Calculated properties

1. PdAuPtSn2 [P3m1]: LDA bulk modulus K 142 GPa
2. CaBi₃O₆ [R3̄]: r2SCAN bulk modulus K 85 GPa
3. CaYCu₂Si₂ [P3̄m1]: r2SCAN bulk modulus K 83 GPa
4. KLuGe₂O₆ [C2/c]: r2SCAN bulk modulus K 91 GPa
5. ordered Ba₀.₅Ca₀.₅Pd₂In [P6̄m2]: r2SCAN bulk modulus K 53 GPa
6. BaCa₂Zn₁₁ [Immm]: SevenNet-0 (machine-learned potential) bulk modulus K 46 GPa
7. Zr₃Hf₃Ge₂P [P6̄2m]: PET-OMAD-S (machine-learned potential) bulk modulus K 127 GPa
8. C₁₆H₁₈N₂O [P1̄]: r2SCAN+rVV10 bulk modulus K 10 GPa
9. Sc2SeS2 [C2/c]: r2SCAN+rVV10 bulk modulus K 84 GPa
10. Bi₄Ta₂O₁₁ [P1̄]: r2SCAN bulk modulus K 88 GPa
11. FeNb₂O₃ [P4/mmm]: PBEsol bulk modulus K 219 GPa
12. Ba₂Sr₃Ge₃Si₄ [P6̄2m]: r2SCAN bulk modulus K 47 GPa